r²SCAN+rVV10 with HSE06 band edges gives monolayer LaOI stacked on monolayer BiOBr (remark: this method failed a lab check: barrier for holes) a valence band lineup (BiOBr measured from LaOI) of -0.962 eV.

r²SCAN+rVV10 with HSE06 band edges predicts that Cu vacancy in BaCuScTe2Se in Cmcm (in the growth that favours it most) has a formation energy (charge +1, Fermi level at VBM) of 1.20 eV, a formation energy (charge 0, Fermi level at VBM) of 0.64 eV and a formation energy (charge -1, Fermi level at VBM) of 0.66 eV.

r²SCAN+rVV10 shifted to the HSE06 gap gives CaSn$_{3}$Te$_{4}$ in I4/mmm a refractive index extrapolated to infinite wavelength of 5.38, an ε$_{inf}$ of 29.0, an index of refraction at 589 nm of 3.27, a zero-frequency electronic birefringence Δn(0) of 0.844, a refractive-index anisotropy at 589 nm of 0.568 and a direct absorption onset at α = 1 μm⁻¹ of 0.55 eV.

r2SCAN meta-GGA predicts that alpha-MnSe(311) surface (terminated by half a layer of Se, with Mn beneath) has a local magnetic moment of the topmost Mn atoms of 4.25 μ_B.

r2SCAN meta-GGA predicts that Sc$_{5}$Hf$_{2}$Zr$_{4}$ in C2/m has an ε$_{2}$^inter(0.5 eV) of 58, an ε$_{2}$^inter(0.75 eV) of 38, an ε$_{2}$^inter(1 eV) of 33, an ε$_{2}$^inter(1.25 eV) of 27, an ε$_{2}$^inter(1.5 eV) of 22 and an ε$_{2}$^inter(2 eV) of 21.

r2SCAN meta-GGA gives alpha-cristobalite GeO$_{2}$ (temperature: 300 K) a cutoff frequency for 50% of the phonon heat transport in 100 nm grains of 77 1/cm and a cutoff frequency for 90% of the phonon heat transport in 100 nm grains of 202 1/cm.

r²SCAN with the coupling to phonons predicts that Ca$_{3}$Rh$_{5}$In in P$\bar{3}$m1 (spin-orbit: if heavy) has an electronic heat capacity coefficient calculated with r2SCAN, after any correction for spin-orbit interaction of 13.71 mJ/(mol K²).

r2SCAN meta-GGA gives MnPd$_{5}$P in P4/mmm a resistivity–mean free path product along the worst axis of 19.1 ×10⁻¹⁶ Ω m² and a transport spin polarization P$_{t}$ of 39 %.

r²SCAN+rVV10 predicts that PbSb$_{2}$S$_{4}$ in bilayer form has a k$_{n}$ of 37.2 GPa/nm, an interlayer shear stiffness of 14.5 GPa/nm and an interlayer gap between outermost atomic planes of 2.80 angstrom.

r2SCAN meta-GGA gives the H$_\text{i}$ defect in Sc$_{3}$Mg$_{12}$Si in P2$_{1}$/m an E$_{b}$ of one added H atom of 1.14 eV, a volume occupied by a single inserted H atom of 0.6 Å3 and a ΔM$_{tot}$ of the cell on adding one H atom of 0.00 μ_B.

HSE06 hybrid DFT gives chalcopyrite AgInS$_{2}$ in I$\bar{4}$2d (+4.5% shear, axes [100] and [001]) a frequency of the lowest Γ-point optical mode (negative values denote imaginary frequencies) of 39.10 1/cm.

r²SCAN+rVV10 predicts that C$_{11}$H$_{6}$Li$_{2}$N$_{6}$O in Ima2 has a conduction-band density-of-states effective mass of 5.2 m_0, an effective density of states in the conduction band at 300 K of 3e+20 cm^-3, a CB1–CB2 separation of 0.30 eV, a m$_{h}$* of 41 m_0, a m*$_{DOS}$,h of 20 m_0 and a N$_{V}$ (300 K) of 2.2e+21 cm^-3.

r²SCAN+rVV10 gives CsYbBr3 in Pm-3m a number of electrons in occupied 4p states per Br atom of 5.5 and an occupied Br 4p band centre relative to the VBM of -5.30 eV.

r2SCAN meta-GGA gives Mg$_{2}$Pt$_{5}$Cu in I4/mmm a wavelength of the reflectance dip of 630 nm and a reflectivity at the dip of 60 %.

r²SCAN+U predicts that Ni$_{2}$V$_{2}$O$_{7}$ in C2/m has a total magnetic moment per atom of 0.00 μB per atom.

r2SCAN meta-GGA predicts that Ca$_{3}$Ir$_{4}$Ga$_{4}$ in I$\bar{4}$3m has a ΔE$_{f}$ of -0.66 eV atom⁻¹.